DFT results

According to r2SCAN meta-GGA, perovskite-type CeRh₃B has a density of electronic states at ε_F of 0.81 per eV per atom.

According to r2SCAN meta-GGA, LaCo₂Cu in R-3m, rhombohedral has a density of electronic states at ε_F of 0.75 per eV per atom.

At the r2SCAN meta-GGA level, Pd8Bi in I4/mmm shows a density of electronic states at ε_F of 1.02 per eV per atom.

At the r2SCAN meta-GGA level, LaFeGa₂ in Cmmm, orthorhombic shows a density of electronic states at ε_F of 0.36 per eV per atom.

According to r²SCAN+rVV10, RhIrBi₆ in P-1, triclinic has a density of electronic states at ε_F of 0.47 per eV per atom.

According to r2SCAN meta-GGA, Pd₄Cu₇Ag in P-1, triclinic has a density of electronic states at ε_F of 0.31 per eV per atom.

According to r2SCAN meta-GGA, Rh₄SnSb in Cmcm, orthorhombic has a density of electronic states at ε_F of 0.70 per eV per atom.

At the r2SCAN meta-GGA level, La₄PtAl in P2₁/m, monoclinic shows a density of electronic states at ε_F of 0.99 per eV per atom.